Within r2SCAN+rVV10 shifted to the HSE06 gap, K3TbBi2Te6 (space group C2/m) (remark: 4f levels left out) is found to have a calculated absorption edge offset above E_g of 0.18 eV, a photon energy at which the direct absorption coefficient reaches 10 μm⁻¹ of 2.54 eV, a 589 nm absorption coefficient due to k-conserving transitions of 0.00 per μm and an ideal solar conversion efficiency of a 0.5 micron thick PV cell without phonon-assisted absorption of 11.7 %.